KB5C (space group P4mm) by r2SCAN+rVV10 -> conventional cell volume 69.65 Å³, number of formula units Z 1
Cd4SnTe5 (space group I4/mmm) by r2SCAN -> conventional cell volume 576.5 Å³, number of formula units Z 2
NbWMoTe6 (space group P3m1) by vdW-DF3-opt1 -> conventional cell volume (Z = 1) 229.8 Å³
wolframite-type ScNbO4 (space group P2/c) by SevenNet-l3i5 (machine-learned potential) -> conventional cell volume 145.1 Å³, number of formula units Z 2
Y2Cu2O5 (space group Pnma) by r2SCAN+U -> conventional cell volume (Z = 4) 496.1 Å³, volume per atom 13.78 Å³
rock-salt ScP by PET-OMAD-S (machine-learned potential) -> conventional cell volume (Z = 4) 144.4 Å³, volume per atom 18.05 Å³
cubic SrTiO3 (space group Pm-3m) by MACE-MPA-0+D3(BJ) (machine-learned potential) -> conventional cell volume (Z = 1) 60.12 Å³
KAuS (space group Cmcm) by r2SCAN+rVV10 -> conventional cell volume (12 atoms) 315.5 Å³
Gd2Ir5Be2Sn (space group P4/mbm) by r2SCAN -> conventional cell volume (20 atoms) 312.6 Å³
CdBeO2 (space group Pna21) by r2SCAN -> conventional cell volume (16 atoms) 168.0 Å³, volume per atom 10.50 Å³
BaPbTi2O6 (space group P4mm) by MS2 (remark: doubtful) -> conventional cell volume (10 atoms) 123.9 Å³
HfTi7S8 (space group P-6m2) by r2SCAN -> conventional cell volume (16 atoms) 242.8 Å³